Simulation summary

compound; space group; system; functional; remark; result
monoclinic RbH2PO3 (100); P21/c, No. 14; top layer H, then HO, P (out of RbPO), a half-occupied layer of O, RbO (out of RbPO), H and O, from the bulk band edges; r2SCAN; -; surface electron affinity -1.12 eV
orthorhombic BaLaCuS3 (101); Pnma, No. 62; top layer S, then S, from the bulk band edges; HSE06; -; surface electron affinity 3.71 eV
trigonal Ca2SnTe3 (11-20); P-3m1, No. 164; 4.5 Å film; PBEsol; -; surface electron affinity 2.71 eV
12H-CdI2; P-3m1, No. 164; two-dimensional (2D) nanosheet, 2 layers; HSEsol; -; surface electron affinity 3.73 eV
tetragonal BiAl2S4 (110); P4/nnc, No. 126; top layer a half-occupied layer of Bi, then S, from the bulk band edges; HSE06; -; surface electron affinity 2.56 eV
tetragonal AgGaGeSe4 (110); I-4, No. 82; top layer a half-occupied layer of Se, then AgGaSe2, from the bulk band edges; r2SCAN+rVV10; -; surface electron affinity 4.95 eV
triclinic SrCaYBiO6 (010); P-1, No. 2; top layer O, then O and Ca, from the bulk band edges; r2SCAN; -; surface electron affinity 3.80 eV
orthorhombic Y2W3O12; Pbcn; (100) surface, ending in O over O and WO, from the bulk band edges; r2SCAN; -; surface electron affinity 3.39 eV
ScInN2; P3m1; (11-20) surface, 7.1 Å film; PBEsol; -; surface electron affinity 3.49 eV
BeCdGe2P4; I-4; (100) surface, ending in half a plane of P over P, from the bulk band edges; r2SCAN; -; surface electron affinity 4.05 eV
LiPrO2; P21/c; (001) surface, ending in O over LiPrO, from the bulk band edges; r2SCAN; 4f levels left out; surface electron affinity 1.38 eV
monoclinic LuBiO4 (010); C2/c, No. 15; 16.4 Å film; HSE06; -; surface electron affinity 5.95 eV
trigonal BaAg2MgV2O8 (10-10); P-3, No. 147; top layer O (out of AgVO2), then AgVO (out of AgVO2) and O, from the bulk band edges; HSE06; -; surface electron affinity 3.40 eV
NaCl-type SrS (110); -; 6.3 Å film; r2SCAN; -; surface electron affinity 2.09 eV
SbSeO; -; two-dimensional (2D) nanosheet; mBEEF; -; electron affinity 3.59 eV
cubic Cd4TeSe3 (100); P-43m, No. 215; top layer a half-occupied layer of Cd, then TeSe, from the bulk band edges; r2SCAN+rVV10; -; surface electron affinity 4.56 eV